Holes in PbPtF6 (R-3m) was studied in r2SCAN with spin–orbit coupling, where its Seebeck coefficient S at T = 600 K and doping concentration 1e+18 cm⁻³ equals 798 μV K⁻¹, its Seebeck coefficient S at T = 600 K and doping concentration 1e+19 cm⁻³ equals 600 μV K⁻¹, its Seebeck coefficient S at T = 600 K and doping concentration 1e+20 cm⁻³ equals 401 μV K⁻¹ and its Seebeck coefficient S at T = 600 K and doping concentration 1e+21 cm⁻³ equals 201 μV K⁻¹. Free carriers (electrons) in La4Ge3 (I-43d, #220) was studied in r2SCAN with spin–orbit coupling (remark: The undoped crystal's own electrons and holes change the coefficient by 10 μV/K or more up to 10²⁰ per cm³ at 300 K, up to 10²⁰ at 600 K and up to 10²¹ at 900 K, and the second set's often at heavier doping and lower temperature too. Those values, of which some even have their sign reversed, hang on the overlap, and on giving electrons and holes the same relaxation time. r2SCAN can close a real gap. HSE06 gives these bands no gap), where its Seebeck coefficient S at T = 600 K and doping concentration 1e+18 cm⁻³ equals 37 μV K⁻¹, its Seebeck coefficient S at T = 600 K and doping concentration 1e+19 cm⁻³ equals 25 μV K⁻¹, its Seebeck coefficient S at T = 600 K and doping concentration 1e+20 cm⁻³ equals -70 μV K⁻¹ and its Seebeck coefficient S at T = 600 K and doping concentration 1e+21 cm⁻³ equals -121 μV K⁻¹.